perovskite KTaO3 / DFT (PBEsol) / conventional cell volume: 63.30 Å³ / number of formula units Z: 1
Zr2Ti2PbP (I4mm) / r2SCAN meta-GGA / conventional cell volume: 228.0 Å³ / number of atoms in the cell: 12
In3B5N5As3 (P3m1) / r2SCAN+rVV10 / conventional cell volume: 205.6 Å³ / number of formula units Z: 1
Ge2STe (Cm) / DFT (PBEsol) / conventional cell volume: 182.3 Å³ / number of formula units Z: 2
PbZn3Se4 (R3m) / HISS+SOC / conventional cell volume (hexagonal axes, 24 atoms): 623.3 Å³
CdSnGeZnSe4 (Pm) / MACE-MPA-0 (machine-learned potential) / conventional cell volume: 221.3 Å³ / number of formula units Z: 1 / volume per atom: 27.66 Å³
LaZnO2 (P-1) / r2SCAN meta-GGA / conventional cell volume: 964.5 Å³ / number of atoms in the cell: 64
Hf3Si3N8 (Imm2) / PET-OMat-S+D3(BJ) (machine-learned potential) / conventional cell volume: 316.0 Å³ / number of atoms in the cell: 28
orthorhombic LaScO3 (Pnma) / MACE-MPA-0+D3(BJ) (machine-learned potential) / conventional cell volume: 265.2 Å³ / number of formula units Z: 4
YCu16In7Al8Se16S16 (P1) / r2SCANh / conventional cell volume: 1372 Å³ / number of formula units Z: 1 / volume per atom: 21.44 Å³
GeO (P4/nmm) / rev-vdW-DF2 / conventional cell volume: 57.84 Å³ / number of atoms in the cell: 4
NiW23N48 (P1) / r2SCANh / conventional cell volume: 1478 Å³ / number of formula units Z: 1